First-principles data

With r2SCAN meta-GGA, we obtain for Al<sub>3</sub>Ga<sub>4</sub>PdLa<sub>2</sub> (P-4m2, #115) a mean Bader effective charge Q<sub>B</sub> of La of 1.43 e, a mean Bader effective charge Q<sub>B</sub> of Pd of -0.95 e, a mean Bader effective charge Q<sub>B</sub> of Ga of -1.25 e and a mean Bader effective charge Q<sub>B</sub> of Al of 1.03 e.

With r2SCAN meta-GGA, we obtain for Al<sub>8</sub>Cr<sub>4</sub>Lu (I4/mmm, #139) a mean Bader effective charge Q<sub>B</sub> of Lu of 1.56 e, a mean Bader effective charge Q<sub>B</sub> of Cr of -0.59 e and a mean Bader effective charge Q<sub>B</sub> of Al of 0.10 e.

Calculations on Sc2BiO (P4/nmm) with r2SCAN meta-GGA yield a mean Bader effective charge Q<sub>B</sub> of Sc of 1.62 e, a mean Bader effective charge Q<sub>B</sub> of Bi of -1.73 e and a mean Bader effective charge Q<sub>B</sub> of O of -1.52 e.

With r2SCAN meta-GGA, we obtain for AuNaP (C2/m, #12) a mean Bader effective charge Q<sub>B</sub> of Na of 0.84 e, a mean Bader effective charge Q<sub>B</sub> of Au of -0.39 e and a mean Bader effective charge Q<sub>B</sub> of P of -0.46 e.

With r2SCAN meta-GGA, we obtain for ScMn2Si2 (Pbcm) a mean Bader effective charge Q<sub>B</sub> of Sc of 1.53 e, a mean Bader effective charge Q<sub>B</sub> of Mn of 0.11 e and a mean Bader effective charge Q<sub>B</sub> of Si of -0.87 e.

With r2SCAN meta-GGA, we obtain for VTi<sub>2</sub> (P2<sub>1</sub>/m, #11) a mean Bader effective charge Q<sub>B</sub> of Ti of 0.46 e and a mean Bader effective charge Q<sub>B</sub> of V of -0.91 e.

With r2SCAN meta-GGA, we obtain for Mo<sub>8</sub>W<sub>3</sub>Ta (Cmmm, #65) a mean Bader effective charge Q<sub>B</sub> of Ta of 0.62 e, a mean Bader effective charge Q<sub>B</sub> of W of -0.10 e and a mean Bader effective charge Q<sub>B</sub> of Mo of -0.04 e.